First-principles data

According to r2SCAN meta-GGA, monoclinic InRu₆Ta₅ (space group P2/m, no. 10) has a N(EF) of 0.65 per eV per atom.
According to DFT (PBEsol), tetragonal Li₂KCsTe₂ (space group P4mm, no. 99) has an electron band mass of 0.25 m_e.
At the r2SCAN meta-GGA level, C40 NbGe₂ shows an a-axis plasma energy of 3.3 eV and a ħω_p,c of 3.7 eV.
At the r2SCAN+U+rVV10 level, monoclinic CrIn₃Tl₃Br₈ (space group C2/m, no. 12) shows a zz component of the Cr electric-field-gradient tensor in its principal axis system of -7.29 ×10²¹ V/m², a Cr-site field-gradient asymmetry parameter of 0.01, an absolute value of the nuclear quadrupole coupling constant of chromium of 26.5 MHz and a highest-frequency Cr NQR line of 13.2 MHz.
At the r2SCAN meta-GGA level, orthorhombic PdCuRbF₅ (space group Pnma, no. 62) (remark: without LO-TO splitting) shows a highest Γ-point phonon frequency of 552 cm-1.
According to r2SCAN+rVV10, triclinic C₃H₁₄FInN₂O₆P₂ (space group P1̄, no. 2) has a bulk modulus −V(∂P/∂V) of 27.7 GPa.
At the r2SCAN meta-GGA level, tetragonal Ga₄Zn₃IrCa₂ (space group P4̄m2, no. 115) shows a N(EF) of 0.38 per eV per atom.
According to HSE06 hybrid DFT, hexagonal AuLuO₂ (space group P6₃/mmc, no. 194) has an elastic modulus C33 of 317.8 GPa, an elastic modulus C44 of 13.57 GPa and a Poisson's ratio from the Hill-averaged bulk and shear moduli of 0.372.
According to r2SCAN+rVV10, tetragonal EuPbTe₂ (space group P4/mmm, no. 123) has an abs(m_spin) on Eu (SOC) of 6.84 μ_B.
At the r2SCAN meta-GGA level, Y2GaP (space group Cmcm) shows an ε2 at 0.5 eV excluding the intraband (Drude) term of 16, an ε2 at 0.75 eV excluding the intraband (Drude) term of 6.8, an ε2 at 1 eV excluding the intraband (Drude) term of 9.5, an ε2 at 1.25 eV excluding the intraband (Drude) term of 7.7, an ε2 at 1.5 eV excluding the intraband (Drude) term of 8.3 and an ε2 at 2 eV excluding the intraband (Drude) term of 13.
According to HSE06 hybrid DFT, CsMn2O4 (space group Pmmn) has a computed bandgap of 2.28 eV.
According to r2SCAN+rVV10, orthorhombic AuBaAs₂ (space group Cmcm, no. 63) has an optical dielectric constant (real part, 633 nm) of 2.8 and a dielectric loss factor ε″ at 633 nm wavelength of 7.2.
At the HSE06+SOC level, p-type transport in cubic SnBi₁₂O₂₀ (space group I23, no. 197) shows a thermoelectric power at 900 K and a carrier density of 1e+18 cm⁻³ of 762 μV K⁻¹, a thermoelectric power at 900 K and a carrier density of 1e+19 cm⁻³ of 564 μV K⁻¹, a thermoelectric power at 900 K and a carrier density of 1e+20 cm⁻³ of 367 μV K⁻¹ and a thermoelectric power at 900 K and a carrier density of 1e+21 cm⁻³ of 181 μV K⁻¹.
At the HSE06+SOC level, p-type transport in trigonal Bi₂Ca₂Se₅ (space group P3̄m1, no. 164) shows a thermoelectric power at room temperature and a carrier density of 1e+18 cm⁻³ of 402 μV K⁻¹, a thermoelectric power at room temperature and a carrier density of 1e+19 cm⁻³ of 216 μV K⁻¹ and a thermoelectric power at room temperature and a carrier density of 1e+20 cm⁻³ of 76 μV K⁻¹.
According to r2SCAN meta-GGA, tetragonal ZnCu₃La (space group I4mm, no. 107) has a zz component of the La electric-field-gradient tensor in its principal axis system of -2.06 ×10²¹ V/m², a La-site field-gradient asymmetry parameter of 0.00, an absolute value of the nuclear quadrupole coupling constant of lanthanum of 10.2 MHz, a highest-frequency La NQR line of 2.20 MHz and a zz component of the Zn electric-field-gradient tensor in its principal axis system of -0.01 ×10²¹ V/m².
At the r2SCAN meta-GGA level, Ni3ZnB2 (space group C2/m) shows an unscreened plasma frequency of 3.76 eV, an rms Fermi velocity ⟨v_F²⟩^(1/2) of 3.98 ×10⁵ m/s, a figure of merit ρ0λ of 14.9 ×10⁻¹⁶ Ω m², a smallest intraband plasma frequency of 3.11 eV, a maximum plasma energy ħω_p of 4.34 eV and a ρ0λ along the best axis of 11.3 ×10⁻¹⁶ Ω m².